Formula	Space group	Method	Result
Ni2La3Ge4	C2/m, No. 12	r2SCAN meta-GGA	electrons per atom (filled shells, Ge 4s) 1.4; band centre from the Fermi level (filled shells, Ge 4s) -8.43 eV; electrons per atom (filled shells, Ge 4p) 3.0; band centre from the Fermi level (filled shells, Ge 4p) -2.44 eV
C12H10CoN6O6	P21/c, No. 14	r2SCAN+rVV10	electrons per atom (filled shells, N 2p) 3.1; band centre from the valence band top (filled shells, N 2p) -5.49 eV; electrons per atom (filled shells, H 1s) 0.5; band centre from the valence band top (filled shells, H 1s) -8.13 eV
In2Ni7Ca3	R-3m, No. 166	r2SCAN meta-GGA	electrons per atom (filled shells, Ni 3d) 9.0; band centre from the Fermi level (filled shells, Ni 3d) -1.54 eV; electrons per atom (filled shells, In 5s) 1.3; band centre from the Fermi level (filled shells, In 5s) -6.24 eV; electrons per atom (filled shells, In 5p) 2.6; band centre from the Fermi level (filled shells, In 5p) -3.44 eV
Al8BC5	R-3m	r2SCAN meta-GGA	electrons per atom (filled shells, Al 3p) 1.5; electrons per atom (filled shells, B 2p) 3.0; band centre from the Fermi level (filled shells, B 2p) -2.36 eV; electrons per atom (filled shells, C 2p) 3.9; band centre from the Fermi level (filled shells, C 2p) -2.69 eV
Zn5Au2Ag	I4/mmm, No. 139	r2SCAN meta-GGA	electrons per atom (filled shells, Ag 4d) 9.9; band centre from the Fermi level (filled shells, Ag 4d) -5.58 eV; electrons per atom (filled shells, Au 5d) 9.8; band centre from the Fermi level (filled shells, Au 5d) -5.28 eV; electrons per atom (filled shells, Zn 3d) 10; band centre from the Fermi level (filled shells, Zn 3d) -7.99 eV
AgBa2Si	Amm2, No. 38	r2SCAN meta-GGA	electrons per atom (filled shells, Ba 5p) 6.0; band centre from the Fermi level (filled shells, Ba 5p) -14.27 eV; electrons per atom (filled shells, Ag 4d) 9.8; band centre from the Fermi level (filled shells, Ag 4d) -5.17 eV; electrons per atom (filled shells, Si 3p) 4.0; band centre from the Fermi level (filled shells, Si 3p) -1.56 eV
ZnRh4Y2Ge3	P-4m2, No. 115	r2SCAN meta-GGA	electrons per atom (filled shells, Y 4d) 1.9; band centre from the Fermi level (filled shells, Y 4d) -2.71 eV; electrons per atom (filled shells, Rh 4d) 8.5; band centre from the Fermi level (filled shells, Rh 4d) -2.88 eV; electrons per atom (filled shells, Zn 3d) 9.9; band centre from the Fermi level (filled shells, Zn 3d) -7.48 eV
V3Sb2S6	P63/mcm, No. 193	r2SCAN meta-GGA	electrons per atom (filled shells, S 3p) 4.5; band centre from the Fermi level (filled shells, S 3p) -3.86 eV
NbSeCl3	P2/c, No. 13	r2SCAN+rVV10	electrons per atom (filled shells, Nb 4d) 3.7; electrons per atom (filled shells, Se 4p) 4.0; band centre from the valence band top (filled shells, Se 4p) -3.35 eV; electrons per atom (filled shells, Cl 3p) 5.3; band centre from the valence band top (filled shells, Cl 3p) -3.60 eV
Ag3SbSe2S2	C2	r2SCAN+rVV10	electrons per atom (filled shells, Ag 4d) 9.8; band centre from the valence band top (filled shells, Ag 4d) -3.44 eV; electrons per atom (filled shells, Sb 5s) 1.5; band centre from the valence band top (filled shells, Sb 5s) -10.75 eV; electrons per atom (filled shells, Sb 5p) 2.5; electrons per atom (filled shells, Se 4p) 4.6
Al3O3N	R-3m, No. 166	r2SCAN meta-GGA	electrons per atom (filled shells, Al 3p) 0.7; band centre from the valence band top (filled shells, Al 3p) -4.30 eV; electrons per atom (filled shells, O 2p) 5.2; band centre from the valence band top (filled shells, O 2p) -4.17 eV; electrons per atom (filled shells, N 2p) 4.7; band centre from the valence band top (filled shells, N 2p) -1.37 eV
GaRh2Y	Fm-3m, No. 225	r2SCAN meta-GGA	electrons per atom (filled shells, Y 4d) 2.1; band centre from the Fermi level (filled shells, Y 4d) -3.25 eV; electrons per atom (filled shells, Rh 4d) 8.4; band centre from the Fermi level (filled shells, Rh 4d) -2.77 eV; electrons per atom (filled shells, Ga 4s) 1.1; band centre from the Fermi level (filled shells, Ga 4s) -7.11 eV